HfIrAuSn [I-4m2] was studied in GGA-PBEsol, where its unit cell volume (Z = 2) equals 143.2 Å³. HgMg3Se3Te [P3m1] was studied in r²SCAN, where its unit cell volume equals 228.8 Å³, its number of atoms in the cell equals 8 and its volume per atom equals 28.60 Å³. Within GGA-PBE, LaScO3 [I4/mcm, no. 140] is found to have a unit cell volume (20 atoms) of 268.1 Å³. Ni5PdCu2 [I4/mmm] was studied in EAM (force field), where its unit cell volume (16 atoms) equals 186.8 Å³ and its volume per atom equals 11.67 Å³. Within GGA-PBEsol, PtGa4 [Fmmm, no. 69] is found to have a unit cell volume of 360.6 Å³, a number of atoms in the cell of 20 and a volume per atom of 18.03 Å³. PbO [P4_2/mnm, no. 136] was studied in GGA-PBEsol, where its unit cell volume (Z = 4) equals 145.1 Å³ and its volume per atom equals 18.14 Å³. Within r²SCAN+rVV10, PbCr2O8 [P-3m1, no. 164] is found to have a unit cell volume of 151.0 Å³, a number of formula units Z of 1 and a volume per atom of 13.73 Å³. CsNa5As2 [Immm, no. 71] was studied in r²SCAN0, where its unit cell volume (16 atoms) equals 525.7 Å³ and its volume per atom equals 32.85 Å³. CsIn [Fd-3m, no. 227] was studied in optB88-vdW, where its unit cell volume equals 640.8 Å³, its number of formula units Z equals 8 and its volume per atom equals 40.05 Å³. Cu3TiS2Te2 [Cmm2, no. 35] was studied in PET-OMAD-S (machine-learned potential), where its unit cell volume equals 349.1 Å³, its number of formula units Z equals 2 and its volume per atom equals 21.82 Å³. Within GGA-PBEsol, InAlSb2 [I-42d] is found to have a unit cell volume of 508.7 Å³ and a number of formula units Z of 4. Ti5N6 [C2/m, no. 12] was studied in r²SCAN, where its unit cell volume (22 atoms) equals 220.9 Å³ and its volume per atom equals 10.04 Å³. RbAuH3 [I4/mmm] was studied in BLYP, where its unit cell volume equals 379.5 Å³ and its number of atoms in the cell equals 20. Within SevenNet-l3i5 (machine-learned potential), La3NbO7 [Cmcm] is found to have a unit cell volume (44 atoms) of 672.2 Å³ and a volume per atom of 15.28 Å³. Within r²SCAN, ReZn [R-3m, no. 166] is found to have a unit cell volume (hexagonal axes, Z = 6) of 173.0 Å³ and a volume per atom of 14.42 Å³. Within r²SCAN, TiAgZn2 [Fm-3m, no. 225] is found to have a unit cell volume (16 atoms) of 244.0 Å³. TiZrS2Se2 [C2/m] was studied in BEEF-vdW, where its unit cell volume (12 atoms) equals 293.7 Å³. half-Heusler NiMnSb [F-43m, no. 216] was studied in WC, where its unit cell volume (12 atoms) equals 198.0 Å³. GeSc2Te4 [I-4m2] was studied in GGA-PBE, where its unit cell volume (14 atoms) equals 408.8 Å³. V7Fe6 [R-3m, no. 166] was studied in GGA-PBEsol, where its unit cell volume (hexagonal axes, Z = 3) equals 455.8 Å³. Within r²SCAN+rVV10, Sb4Te3 [R-3m, no. 166] is found to have a unit cell volume (hexagonal axes, Z = 6) of 1352 Å³. Within LAK, MgTiRhAl [F-43m, no. 216] is found to have a unit cell volume of 247.5 Å³ and a number of atoms in the cell of 16. Within GGA-PBE, In5BSbPAs4 [Pm, no. 6] is found to have a unit cell volume of 326.0 Å³ and a number of formula units Z of 1. RbCsGaF5 [Pmmm, no. 47] was studied in PBEsol+D3, where its unit cell volume (8 atoms) equals 158.3 Å³. Within SevenNet-0 (machine-learned potential), HfTiO4 [P2_1/c, no. 14] is found to have a unit cell volume of 140.3 Å³ and a number of atoms in the cell of 12. Ti2CSi MAX phase was studied in GGA-PBEsol, where its unit cell volume (Z = 2) equals 100.7 Å³. In8P7As [Fmm2, no. 42] was studied in GGA-PBEsol, where its unit cell volume equals 1646 Å³ and its number of formula units Z equals 4. Within r²SCAN, Na3TeF [Pm-3m] is found to have a unit cell volume (Z = 1) of 101.1 Å³ and a volume per atom of 20.22 Å³. Within r²SCAN, GaSbAl4N2P4 [Cm, no. 8] is found to have a unit cell volume of 431.3 Å³ and a number of formula units Z of 2. Within HSE, CaSnCl6 [R-3, no. 148] is found to have a unit cell volume (hexagonal axes) of 654.1 Å³, a number of formula units Z of 3 and a volume per atom of 27.25 Å³. Sn2SiGeO8 [I-4m2, no. 119] was studied in rigid-ion Morse (force field), where its unit cell volume (24 atoms) equals 269.2 Å³ and its volume per atom equals 11.22 Å³. Rb2Ba4O [C222, no. 21] was studied in r²SCAN+rVV10, where its unit cell volume equals 906.5 Å³, its number of atoms in the cell equals 14 and its volume per atom equals 64.75 Å³.